First-principles data

Task: estimate the DFT-r2SCAN result for CoPdB (space group Fdd2, orthorhombic).
Answer: nearest-neighbour Co–B distance 1.99 Å and nearest-neighbour Pd–B distance 2.23 Å

Q: What does DFT-r2SCAN give for SrZnB2O5 (space group C2)?
A: The nearest-neighbour B–O distance is 1.36 Å, the nearest-neighbour Zn–O distance is 1.95 Å and the nearest-neighbour Sr–O distance is 2.56 Å.

Task: estimate the DFT-r2SCAN result for Sc<sub>2</sub>Pd<sub>3</sub>Cu<sub>2</sub> (space group C2/m, monoclinic).
Answer: nearest-neighbour spacing d(Cu–Cu) 2.59 Å, nearest-neighbour Pd–Cu distance 2.64 Å and nearest-neighbour Sc–Pd distance 2.71 Å

Task: estimate the DFT-r2SCAN result for CaMgAg<sub>5</sub> (space group I-4m2, tetragonal).
Answer: nearest-neighbour Mg–Ag distance 2.70 Å, nearest-neighbour spacing d(Ag–Ag) 2.80 Å and nearest-neighbour Ca–Ag distance 3.08 Å

Task: estimate the DFT-r2SCAN result for Na<sub>2</sub>PdPb (space group C2/m, monoclinic).
Answer: nearest-neighbour Pd–Pb distance 2.73 Å and nearest-neighbour Na–Pd distance 2.88 Å

Task: estimate the r2SCAN+U result for Ba<sub>4</sub>FeTaO<sub>8</sub> (space group Cmmm, orthorhombic).
Answer: nearest-neighbour Ta–O distance 1.99 Å, nearest-neighbour Fe–O distance 2.03 Å and nearest-neighbour Ba–O distance 2.68 Å

Task: estimate the r2SCAN+rVV10 result for C21H10BrClMnNO4 (space group P-1).
Answer: nearest-neighbour Mn–Br distance 2.52 Å

Q: What does DFT-r2SCAN give for BaIrB (space group Cmce)?
A: The nearest-neighbour Ir–B distance is 2.08 Å and the nearest-neighbour Ba–B distance is 3.29 Å.

Task: estimate the DFT-r2SCAN result for BiRhS (space group P2<sub>1</sub>3, cubic).
Answer: nearest-neighbour Rh–S distance 2.47 Å and nearest-neighbour Bi–S distance 2.64 Å

Q: What does r2SCAN+rVV10 give for V<sub>3</sub>O<sub>7</sub>(OH) (space group P2<sub>1</sub>/m, monoclinic)?
A: The nearest-neighbour O–H distance is 0.97 Å and the nearest-neighbour V–O distance is 1.57 Å.

Q: What does DFT-r2SCAN give for FrAgInF<sub>6</sub> (space group P-1, triclinic)?
A: The nearest-neighbour In–F distance is 2.02 Å, the nearest-neighbour Ag–F distance is 2.06 Å and the nearest-neighbour Fr–F distance is 3.08 Å.

Q: What does DFT-r2SCAN give for CaMgIr<sub>2</sub>Ga<sub>2</sub> (space group P-3m1, trigonal)?
A: The nearest-neighbour Ir–Ga distance is 2.50 Å, the nearest-neighbour Mg–Ir distance is 2.71 Å and the nearest-neighbour Ca–Ga distance is 3.15 Å.